Calculated properties

Formula & Space group & Case & Functional & Donor ionisation energy EC − ED calculated with HSE06 [eV] & HSE06 defect acceptor level above the VBM [eV] & HSE06 depth of the defect's deepest level from the nearer band edge [eV] \\
\hline
tetracalcium phosphate (Ca4O(PO4)2) & - & Se_P & the study of a defect in HSE06 (with r²SCAN's lattice and size correction) & 3.42 & 2.82 & 2.82 \\
aluminum bismuth arsenide (Al2BiAs) & No. 122 & S_Bi & the study of a defect in HSE06 (with r²SCAN's lattice and size correction) & 0.11 & 1.22 & 0.11 \\